First-principles data

## In2B in C2
DFT (PBEsol) results
volume of the unit cell (144 atoms): 2795 Å³